DFT results

## BeCdGe2P4 (I-4)
DFT-r2SCAN results
Kurtz–Perry effective second-harmonic generation coefficient d$_{KP}$: 60.1 pm/V
maximum SHG coefficient d for parallel pump and harmonic polarizations: 82.1 pm/V
Miller's delta: 0.073 pm/V

## As$_2$CaMgSr (#36)
DFT-r2SCAN results
Kurtz–Perry effective second-harmonic generation coefficient d$_{KP}$: 9.36 pm/V
maximum SHG coefficient d for parallel pump and harmonic polarizations: 13.3 pm/V
Miller's delta: 0.031 pm/V

## Ba$_3$O$_7$Ti$_2$ (#42)
DFT-r2SCAN results
Kurtz–Perry effective second-harmonic generation coefficient d$_{KP}$: 6.70 pm/V
maximum SHG coefficient d for parallel pump and harmonic polarizations: 10.9 pm/V
Miller's delta: 0.115 pm/V

## Ca$_2$P$_2$Zn (#36)
DFT-r2SCAN results
Kurtz–Perry effective second-harmonic generation coefficient d$_{KP}$: 7.13 pm/V
maximum SHG coefficient d for parallel pump and harmonic polarizations: 13.3 pm/V
Miller's delta: 0.018 pm/V

## CdGaNO (#29)
DFT-r2SCAN results
Kurtz–Perry effective second-harmonic generation coefficient d$_{KP}$: 16.0 pm/V
maximum SHG coefficient d for parallel pump and harmonic polarizations: 31.1 pm/V
Miller's delta: 0.154 pm/V

## CeHf7O16 (P1)
DFT-r2SCAN results
Kurtz–Perry effective second-harmonic generation coefficient d$_{KP}$: 4.98 pm/V
maximum SHG coefficient d for parallel pump and harmonic polarizations: 8.24 pm/V
Miller's delta: 0.076 pm/V

## BiCFO$_3$ (#189)
DFT-r2SCAN results
Kurtz–Perry effective second-harmonic generation coefficient d$_{KP}$: 1.38 pm/V
maximum SHG coefficient d for parallel pump and harmonic polarizations: 2.00 pm/V
Miller's delta: 0.043 pm/V

## Ag$_2$BaHfSe$_4$ (#23)
DFT-r2SCAN results
Kurtz–Perry effective second-harmonic generation coefficient d$_{KP}$: 13.6 pm/V
maximum SHG coefficient d for parallel pump and harmonic polarizations: 18.6 pm/V
Miller's delta: 0.069 pm/V

## lithium niobite (#160)
DFT-r2SCAN results
Kurtz–Perry effective second-harmonic generation coefficient d$_{KP}$: 46.4 pm/V
maximum SHG coefficient d for parallel pump and harmonic polarizations: 67.2 pm/V
Miller's delta: 0.126 pm/V